HgBePO4 in Pna21 by HSE06 → computed energy band gap 0.00 eV
ordered Sn0.5Ge0.5Se in No. 12 by HSE06 → computed energy band gap 0.00 eV
CsScS2 in No. 194, under uniaxial strain of -4.5% in the [1-100] direction, other dimensions fixed by HSE06 → computed energy band gap 2.35 eV
CdZn2Ga in P4/mmm by vdW-DF3-opt1 → computed energy band gap 0.00 eV
NbMoO4 in No. 65 by HSE06 → computed energy band gap 0.90 eV
RbNa2SbF6 in No. 146 by HSE06 → computed energy band gap 5.96 eV
MnGa15As15Te in R3m by HSE06 → computed energy band gap 1.25 eV
BaPbTi3O8 in Cm by HSE06 → computed energy band gap 3.64 eV
CoAl2BO6 in No. 62, NM calculation by r²SCAN+U → computed energy band gap 2.49 eV
NaLa2AgTe4 in No. 10 by HSE06 → computed energy band gap 1.83 eV
KAgC2N2 in No. 12 by GAM → computed energy band gap 3.57 eV
SbNO in No. 9 by B1WC → computed energy band gap 2.56 eV